First-principles data

With r²SCAN, we obtain for orthorhombic Rb2BO2(OH) [Pnma] an electrons per atom (filled shells, Rb 4p) of 6.0, a band centre from the valence band top (filled shells, Rb 4p) of -9.80 eV, an electrons per atom (filled shells, H 1s) of 0.4, a band centre from the valence band top (filled shells, H 1s) of -6.92 eV, an electrons per atom (filled shells, B 2p) of 1.1 and a band centre from the valence band top (filled shells, B 2p) of -3.93 eV. Calculations on monoclinic La2Nb3Si4 [P21/c] with r²SCAN yield an electrons per atom (filled shells, Si 3p) of 2.8 and a band centre from the Fermi level (filled shells, Si 3p) of -2.75 eV. Calculations on Sc6As2PS3 [C2/m] with r²SCAN yield an electrons per atom (filled shells, P 3p) of 4.1, a band centre from the Fermi level (filled shells, P 3p) of -3.61 eV, an electrons per atom (filled shells, S 3p) of 4.8 and a band centre from the Fermi level (filled shells, S 3p) of -5.33 eV. With r²SCAN, we obtain for trigonal K3Li2RuF9 [P-3m1] an electrons per atom (filled shells, K 3p) of 6.0, a band centre from the valence band top (filled shells, K 3p) of -11.81 eV, an electrons per atom (filled shells, Ru 4d) of 5.6, a band centre from the valence band top (filled shells, Ru 4d) of -4.20 eV, an electrons per atom (filled shells, F 2p) of 5.7 and a band centre from the valence band top (filled shells, F 2p) of -3.91 eV.